First-principles data

At the r2SCAN+rVV10 level, LiAgCl2 (R-3m) shows a cell volume V (hexagonal axes, 12 atoms) of 224.8 Å³.
At the r2SCAN level, tetragonal NaMn2SbSe (P4mm) shows a unit-cell volume of 133.7 Å³, a number of atoms in the cell of 5 and a volume per atom of 26.73 Å³.
According to PBE+D3(BJ), TiReS3Te (P3m1) has a unit cell volume (Z = 1) of 117.9 Å³ and a volume per atom of 19.65 Å³.
According to PET-OMAD-S (machine-learned potential), SnGeSiN4 (I212121) has a cell volume of 331.4 Å³, a number of formula units Z of 4 and a volume per atom of 11.84 Å³.
According to PBE, tetragonal GaAlSb2 (P-4m2) has a cell volume of 120.1 Å³, a number of formula units Z of 1 and a volume per atom of 30.02 Å³.
At the HSE06 level, orthorhombic Ca2IrPtSn4 (Amm2) shows a unit cell volume of 359.2 Å³ and a number of atoms in the cell of 16.
According to rev-vdW-DF2, orthorhombic SiSe (Cmcm) has a cell volume of 166.8 Å³ and a number of atoms in the cell of 8.
According to LDA, trigonal ScBAs2 (P3m1) has a cell volume V (4 atoms) of 69.22 Å³.
According to r2SCAN, monoclinic Zn6Ga5 (C2/m) has a volume of the conventional unit cell of 364.3 Å³ and a number of atoms in the cell of 22.
According to HSE06, monoclinic In3Ga5P4As4 (Cm) has a cell volume of 755.0 Å³, a number of formula units Z of 2 and a volume per atom of 23.59 Å³.
At the r2SCAN level, tetragonal Hf2NiRuSb2 (I-42d) shows a unit cell volume of 472.1 Å³, a number of formula units Z of 4 and a volume per atom of 19.67 Å³.
According to r2SCAN, monoclinic Cs2CuSnTeSe3 (Cm) has a conventional cell volume (Z = 2) of 547.9 Å³ and a volume per atom of 34.24 Å³.
According to optB88-vdW, orthorhombic TaAs (Immm) has a cell volume V of 144.6 Å³ and a number of formula units Z of 4.
At the LAK level, tetragonal Ti2ZnGa (I4/mmm) shows a volume of the unit cell of 128.0 Å³, a number of formula units Z of 2 and a volume per atom of 16.00 Å³.
At the LDA level, tetragonal BaSrOSe (P4/mmm) shows a cell volume (4 atoms) of 102.9 Å³.
According to PBE+D3(BJ), monoclinic WMoS2Te2 (Cm) has a cell volume of 243.1 Å³ and a number of formula units Z of 2.
According to HSE06, Ti2TaC2 (C2/c) has a unit cell volume of 246.1 Å³, a number of formula units Z of 4 and a volume per atom of 12.31 Å³.
At the PBE level, W3Mo2Si10 (Fmmm) shows a unit-cell volume of 818.6 Å³ and a number of formula units Z of 4.
At the PBEsol level, tetragonal CrMoO6 (P4mm) shows a unit cell volume of 107.5 Å³ and a number of atoms in the cell of 8.
At the MACE-MPA-0 (machine-learned potential) level, CdMg2O3 (R3) shows a unit cell volume (hexagonal axes, Z = 6) of 492.3 Å³.
At the SOGGA11 level, cubic Ga4P3Sb (P-43m) shows a cell volume of 178.5 Å³ and a number of formula units Z of 1.
At the r2SCAN level, half-Heusler TiPdSn (F-43m) shows a volume of the conventional unit cell of 234.8 Å³, a number of formula units Z of 4 and a volume per atom of 19.57 Å³.
At the r2SCAN level, tetragonal ThOsBN (P4/nmm) shows a unit cell volume (Z = 2) of 111.4 Å³.
At the PBEsol level, NiZnGa (Imma) shows a unit cell volume (12 atoms) of 175.4 Å³.